Simulation summary

* Sc2HfZn5 (I4/mmm): r2SCAN g(EF) 0.44 per eV per atom
* MoFePt₆ (P4/mmm, No. 123): r2SCAN electric field gradient (EFG) Vzz at molybdenum nuclei 1.77 ×10²¹ V/m², Mo quadrupolar coupling constant CQ (absolute value) 0.942 MHz, Mo NQR frequency ν_NQR (highest line) 0.265 MHz, electric field gradient (EFG) Vzz at iron nuclei 6.45 ×10²¹ V/m²